First-principles data

1. ordered W$_{0.5}$Mo$_{1.5}$N (Imm2, orthorhombic): PET-OMat-S (machine-learned potential) unit cell volume (12 atoms) 147.0 Å³